| crystal | space group | theory | result |
|---|---|---|---|
| Ba$_3$Ga$_3$NbSi$_2$O$_{14}$ | P321, no. 150 | r2SCAN meta-GGA | wavenumber of the most intense Raman band 501 cm⁻¹; percentage of the total Raman spectral area in the strongest line 20; scattering efficiency of the strongest Raman line 48 ×10⁻⁹ per cm per sr; combined scattering efficiency of all Raman-active modes 240 ×10⁻⁹ per cm per sr; mean ε$_∞$ 3.38 |
| Sr2MgSnO5 | Cmc21 | r2SCAN meta-GGA | wavenumber of the most intense Raman band 586 cm⁻¹; percentage of the total Raman spectral area in the strongest line 33; scattering efficiency of the strongest Raman line 110 ×10⁻⁹ per cm per sr; combined scattering efficiency of all Raman-active modes 320 ×10⁻⁹ per cm per sr; mean ε$_∞$ 3.62 |
| Sn$_3$Se$_2$S$_2$ | C2/m, no. 12 | r2SCAN+rVV10 and r2SCAN | wavenumber of the most intense Raman band 285 cm⁻¹; percentage of the total Raman spectral area in the strongest line 27; scattering efficiency of the strongest Raman line 9300 ×10⁻⁹ per cm per sr; combined scattering efficiency of all Raman-active modes 34000 ×10⁻⁹ per cm per sr; mean ε$_∞$ 8.33 |
| LaNb$_3$O$_9$ | C2, no. 5 | r2SCAN meta-GGA | wavenumber of the most intense Raman band 179 cm⁻¹; percentage of the total Raman spectral area in the strongest line 16; scattering efficiency of the strongest Raman line 1300 ×10⁻⁹ per cm per sr; combined scattering efficiency of all Raman-active modes 8100 ×10⁻⁹ per cm per sr; mean ε$_∞$ 5.26 |
| CuMg2AlSe4 | I-42m | r2SCAN meta-GGA | wavenumber of the most intense Raman band 167 cm⁻¹; percentage of the total Raman spectral area in the strongest line 48; scattering efficiency of the strongest Raman line 680 ×10⁻⁹ per cm per sr; combined scattering efficiency of all Raman-active modes 1400 ×10⁻⁹ per cm per sr; mean ε$_∞$ 5.40 |
| oxide argyrodite Li$_6$O(PO$_4$)Br | - | r2SCAN meta-GGA | wavenumber of the most intense Raman band 932 cm⁻¹; percentage of the total Raman spectral area in the strongest line 54; scattering efficiency of the strongest Raman line 35 ×10⁻⁹ per cm per sr; combined scattering efficiency of all Raman-active modes 66 ×10⁻⁹ per cm per sr; mean ε$_∞$ 2.73 |
| BaGaAsO | P63mc | r2SCAN meta-GGA | wavenumber of the most intense Raman band 209 cm⁻¹; percentage of the total Raman spectral area in the strongest line 81; scattering efficiency of the strongest Raman line 3200 ×10⁻⁹ per cm per sr; combined scattering efficiency of all Raman-active modes 3900 ×10⁻⁹ per cm per sr; mean ε$_∞$ 7.68 |
| La$_3$WO$_6$(BO$_3$) | P6$_3$, no. 173 | r2SCAN meta-GGA | wavenumber of the most intense Raman band 799 cm⁻¹; percentage of the total Raman spectral area in the strongest line 19; scattering efficiency of the strongest Raman line 130 ×10⁻⁹ per cm per sr; combined scattering efficiency of all Raman-active modes 670 ×10⁻⁹ per cm per sr; mean ε$_∞$ 4.21 |
| WMoSeS3 | P3m1 | r2SCAN+rVV10 and r2SCAN | wavenumber of the most intense Raman band 248 cm⁻¹; percentage of the total Raman spectral area in the strongest line 30; scattering efficiency of the strongest Raman line 1500 ×10⁻⁹ per cm per sr; combined scattering efficiency of all Raman-active modes 4900 ×10⁻⁹ per cm per sr; mean ε$_∞$ 11.56 |
| LiBa$_4$CuO$_4$(CO$_3$)$_2$ | I$\bar{4}$2m, no. 121 | r2SCAN meta-GGA | wavenumber of the most intense Raman band 580 cm⁻¹; percentage of the total Raman spectral area in the strongest line 53; scattering efficiency of the strongest Raman line 630 ×10⁻⁹ per cm per sr; combined scattering efficiency of all Raman-active modes 1200 ×10⁻⁹ per cm per sr; mean ε$_∞$ 3.65 |
| MgGa2SnN4 | I-42m | r2SCAN meta-GGA | wavenumber of the most intense Raman band 668 cm⁻¹; percentage of the total Raman spectral area in the strongest line 43; scattering efficiency of the strongest Raman line 330 ×10⁻⁹ per cm per sr; combined scattering efficiency of all Raman-active modes 770 ×10⁻⁹ per cm per sr; mean ε$_∞$ 5.73 |
| pyrite-type MgSe$_2$ | - | r2SCAN meta-GGA | wavenumber of the most intense Raman band 273 cm⁻¹; percentage of the total Raman spectral area in the strongest line 40; scattering efficiency of the strongest Raman line 3400 ×10⁻⁹ per cm per sr; combined scattering efficiency of all Raman-active modes 8600 ×10⁻⁹ per cm per sr; mean ε$_∞$ 6.42 |
| LiBC | P6$_3$/mmc, no. 194 | r2SCAN meta-GGA | wavenumber of the most intense Raman band 1183 cm⁻¹; percentage of the total Raman spectral area in the strongest line 99; scattering efficiency of the strongest Raman line 22000 ×10⁻⁹ per cm per sr; combined scattering efficiency of all Raman-active modes 22000 ×10⁻⁹ per cm per sr; mean ε$_∞$ 10.11 |
| ZnPdPt$_2$O$_6$ | Cmmm, no. 65 | r2SCAN meta-GGA | wavenumber of the most intense Raman band 725 cm⁻¹; percentage of the total Raman spectral area in the strongest line 21; scattering efficiency of the strongest Raman line 1300 ×10⁻⁹ per cm per sr; combined scattering efficiency of all Raman-active modes 6100 ×10⁻⁹ per cm per sr; mean ε$_∞$ 9.06 |
| TaOI$_2$ | C2/m, no. 12 | r2SCAN+rVV10 and r2SCAN | wavenumber of the most intense Raman band 181 cm⁻¹; percentage of the total Raman spectral area in the strongest line 30; scattering efficiency of the strongest Raman line 1700 ×10⁻⁹ per cm per sr; combined scattering efficiency of all Raman-active modes 5800 ×10⁻⁹ per cm per sr; mean ε$_∞$ 6.47 |
| ABW-type RbAlSiO$_4$ | - | r2SCAN meta-GGA | wavenumber of the most intense Raman band 265 cm⁻¹; percentage of the total Raman spectral area in the strongest line 26; scattering efficiency of the strongest Raman line 13 ×10⁻⁹ per cm per sr; combined scattering efficiency of all Raman-active modes 50 ×10⁻⁹ per cm per sr; mean ε$_∞$ 2.39 |
| BiSbO$_3$ | Pnnm, no. 58 | r2SCAN+rVV10 and r2SCAN | wavenumber of the most intense Raman band 196 cm⁻¹; percentage of the total Raman spectral area in the strongest line 29; scattering efficiency of the strongest Raman line 980 ×10⁻⁹ per cm per sr; combined scattering efficiency of all Raman-active modes 3400 ×10⁻⁹ per cm per sr; mean ε$_∞$ 5.17 |
| Na$_2$S$_4$O$_6$·2H$_2$O | C2, no. 5 | r2SCAN meta-GGA | wavenumber of the most intense Raman band 380 cm⁻¹; percentage of the total Raman spectral area in the strongest line 10; scattering efficiency of the strongest Raman line 65 ×10⁻⁹ per cm per sr; combined scattering efficiency of all Raman-active modes 680 ×10⁻⁹ per cm per sr; mean ε$_∞$ 2.54 |
| C15 SrIr$_2$ | - | r2SCAN meta-GGA | wavenumber of the most intense Raman band 166 cm⁻¹ |
| Nb$_3$Sb$_2$Te$_5$ | I$\bar{4}$3m, no. 217 | r2SCAN meta-GGA | wavenumber of the most intense Raman band 176 cm⁻¹; percentage of the total Raman spectral area in the strongest line 30; scattering efficiency of the strongest Raman line 7400 ×10⁻⁹ per cm per sr; combined scattering efficiency of all Raman-active modes 24000 ×10⁻⁹ per cm per sr; mean ε$_∞$ 21.60 |
| SrAl$_2$O(BO$_3$)$_2$ | R$\bar{3}$c, no. 167 | r2SCAN meta-GGA | wavenumber of the most intense Raman band 361 cm⁻¹; percentage of the total Raman spectral area in the strongest line 32; scattering efficiency of the strongest Raman line 10 ×10⁻⁹ per cm per sr; combined scattering efficiency of all Raman-active modes 32 ×10⁻⁹ per cm per sr; mean ε$_∞$ 2.36 |
| ZrP2S6 | Fdd2 | r2SCAN+rVV10 and r2SCAN | wavenumber of the most intense Raman band 389 cm⁻¹; percentage of the total Raman spectral area in the strongest line 30; scattering efficiency of the strongest Raman line 950 ×10⁻⁹ per cm per sr; combined scattering efficiency of all Raman-active modes 3200 ×10⁻⁹ per cm per sr; mean ε$_∞$ 4.95 |
| La$_5$GaSe$_8$ | I$\bar{4}$, no. 82 | r2SCAN+rVV10 and r2SCAN | wavenumber of the most intense Raman band 121 cm⁻¹; percentage of the total Raman spectral area in the strongest line 15; scattering efficiency of the strongest Raman line 660 ×10⁻⁹ per cm per sr; combined scattering efficiency of all Raman-active modes 4400 ×10⁻⁹ per cm per sr; mean ε$_∞$ 9.03 |
| pyrite-type MgTe$_2$ | - | r2SCAN+rVV10 and r2SCAN | wavenumber of the most intense Raman band 184 cm⁻¹; percentage of the total Raman spectral area in the strongest line 44; scattering efficiency of the strongest Raman line 14000 ×10⁻⁹ per cm per sr; combined scattering efficiency of all Raman-active modes 31000 ×10⁻⁹ per cm per sr; mean ε$_∞$ 8.76 |